Simulation summary

Calculations on Sn3SbTe2 (Immm, #71) with r²SCAN+rVV10, from the optical spectrum yield a plasma energy of the free electrons of 5.16 eV. With r²SCAN, from the optical spectrum, we obtain for Tm3Mg11 (Immm) a plasma energy of the free electrons of 4.02 eV. With r²SCAN+rVV10, from the optical spectrum, we obtain for HgK (Pm-3m, #221) a plasma energy of the free electrons of 5.31 eV. Calculations on Al6Cu3Co (P3m1, #156) with r²SCAN, from the optical spectrum yield a plasma energy of the free electrons of 4.91 eV. With r²SCAN, from the optical spectrum, we obtain for BaCu4O4 (P4/nbm) a plasma energy of the free electrons of 0.86 eV. With r²SCAN, from the optical spectrum, we obtain for Pd4Fe3 (C2/m, #12) a plasma energy of the free electrons of 5.30 eV. With r²SCAN, from the optical spectrum, we obtain for Al5Ir (I4/mcm, #140) (wavelength: 633, thickness: 10) a plasma energy of the free electrons of 2.60 eV. With r²SCAN, from the optical spectrum, we obtain for Zr2N (P42/mnm, #136) a plasma energy of the free electrons of 3.98 eV.